DFT results

When Ag4YCa3 [#123] is calculated with r2SCAN, the principal component of the electric field gradient at the yttrium site is 1.27 ×10²¹ V/m² and the EFG asymmetry parameter η at the Y site is 0.00.

We ran r²SCAN+D3(BJ) on Na2K2CsH5 [#12] (remark: doubtful: it includes the strain energy of another functional's geometry) and found that its formation energy is -0.25 eV atom⁻¹.

When Zn2Mn [#191] is calculated with r2SCAN, the net magnetic moment μ is 0.00 μB per atom.

We ran r2SCAN on Mg5PdAu4 [P4/mmm] and found that its g(E_F) is 0.27 per eV per atom.

We ran r2SCAN on SnBa2S3F2 [#62] and found that its barium 5p occupation number per atom is 6.0, its VBM-referenced center of mass of the occupied Ba 5p partial DOS is -10.99 eV, its tin 5s occupation number per atom is 1.2, its VBM-referenced center of mass of the occupied Sn 5s partial DOS is -7.75 eV, its tin 5p occupation number per atom is 1.8 and its VBM-referenced center of mass of the occupied Sn 5p partial DOS is -4.51 eV.

We ran r²SCAN+U on VSn2F6 [#164] and found that its principal component of the electric field gradient at the fluorine site is 10.2 ×10²¹ V/m² and its EFG asymmetry parameter η at the F site is 0.25.

We ran HSE06 on GaIrTiMg [#216] (uniaxial strain ε = +2% along [111]) and found that its theoretical bandgap is 1.55 eV.

We ran HSE06 on LiSn2IBr4 [C2/m] and found that its theoretical bandgap is 2.98 eV.